Simulation summary

compound & space group & theory & result \\
\hline
Sr$_{3}$Ca$_{4}$Sn$_{3}$N$_{2}$ & Cmmm, orthorhombic & r²SCAN & shear modulus 35.2 GPa; Young's modulus 83.9 GPa; Poisson ratio 0.19; density 4.25 g/cm³; hydrostatic bulk modulus 44.6 GPa; universal anisotropy index 0.27 \\
Zr8CoPd8Pb7Bi & R3m & r²SCAN & shear modulus 47 GPa; Young's modulus 125 GPa \\
MgV$_{3}$O$_{6}$ & P1, triclinic & r2SCAN+U & shear modulus 63.1 GPa; Young's modulus 157 GPa; Poisson ratio 0.25; density 4.05 g/cm³; hydrostatic bulk modulus 72.3 GPa; universal anisotropy index 2.5 \\
Sc4Ge2N & I4/mmm & r²SCAN & shear modulus 63.4 GPa; Young's modulus 158 GPa; Poisson ratio 0.25; density 4.40 g/cm³; hydrostatic bulk modulus 105 GPa; universal anisotropy index 0.37 \\
LiFeMoO$_{4}$Cl & P2$_{1}$/m, monoclinic & r2SCAN+U & shear modulus 25 GPa; Young's modulus 65 GPa \\
Mo$_{2}$O$_{3}$ & Pbca, orthorhombic & r2SCAN+U & shear modulus 64 GPa; Young's modulus 173 GPa \\
Ti6N5 & C2/m & PBEsol & shear modulus 163 GPa; Young's modulus 402 GPa \\
BiB$_{2}$O$_{4}$F & P3$_{2}$, trigonal & r²SCAN & shear modulus 61.5 GPa; Young's modulus 152 GPa; Poisson ratio 0.24; density 6.17 g/cm³; hydrostatic bulk modulus 94.8 GPa; universal anisotropy index 0.19 \\
Mg2FeSbO6 & P21/m & r2SCAN+U & shear modulus 90.1 GPa; Young's modulus 231 GPa; Poisson ratio 0.28; density 5.17 g/cm³; hydrostatic bulk modulus 178 GPa; universal anisotropy index 0.11 \\
Sr$_{2}$MgWO$_{6}$ & Fm$\bar{3}$m, cubic & r²SCAN & shear modulus 93.5 GPa; Young's modulus 231 GPa; Poisson ratio 0.24; density 6.43 g/cm³; hydrostatic bulk modulus 146 GPa; universal anisotropy index 0.01 \\
Sc4Ag2AuIn & R-3m & r²SCAN & shear modulus 34.5 GPa; Young's modulus 92.0 GPa; Poisson ratio 0.33; density 7.21 g/cm³; hydrostatic bulk modulus 91.5 GPa; universal anisotropy index 1.4 \\
Hf$_{2}$Rh$_{3}$Sn$_{2}$ & R3m, rhombohedral & r²SCAN & shear modulus 60.1 GPa; Young's modulus 161 GPa; Poisson ratio 0.34; density 11.6 g/cm³; hydrostatic bulk modulus 170 GPa; universal anisotropy index 0.40 \\